RPBE against the same mixture relaxed again predicts that SrRh6As4 (P-6m2) (compare: mixture) has a RPBE formation energy with respect to the mixture of competing phases of 8 meV atom⁻¹.